Calculated properties

| formula | space group | method | density of electronic states at ε_F [per eV per atom] |
|---|---|---|---|
| monoclinic Hf2Cr3Mn intermetallic | C2/m | r2SCAN | 0.68 |
| monoclinic VNi6Rh2 intermetallic | C2/m | r2SCAN | 0.93 |
| Ni2ZnP | Pnma | r2SCAN | 0.26 |
| Mg3In4 | Cmmm | r2SCAN | 0.36 |
| BaCa2Mg2 | P4/mbm | r2SCAN | 0.90 |
| orthorhombic LaAgSn intermetallic | Pnma | r2SCAN | 0.27 |
| rhombohedral Sc4Ag3Ga intermetallic | R-3m | r2SCAN | 0.71 |
| MnPd2Pt5 | I4/mmm | r2SCAN | 0.87 |
| orthorhombic NbCrMn intermetallic | Imma | r2SCAN | 1.05 |
| orthorhombic HfZnAl4 intermetallic | Cmmm | r2SCAN | 0.35 |
| monoclinic YNi2B2 (yttrium nickel boride) | C2/c | r2SCAN | 0.44 |
| monoclinic TaW2 intermetallic | C2/m | r2SCAN | 0.39 |